Calculated properties

compound; space group; method; volume of the unit cell [Å³]; number of atoms in the cell
Cd2Zn3S4Se; Imm2; DFT-PBEsol; 437.7; 20